Within r2SCAN+rVV10, orthorhombic NbICl₃ (Immm, #71) is found to have a mh* (∥ a) of 4.2 mₑ.